InAl2GaAs2Sb2 (Cm) by HSE06 → conventional cell volume 435.2 Å³, number of formula units Z 2
Li2TaNbO6 (R-3) by PET-MAD-S 1.6 (machine-learned potential) → conventional cell volume (hexagonal axes) 317.0 Å³, number of formula units Z 3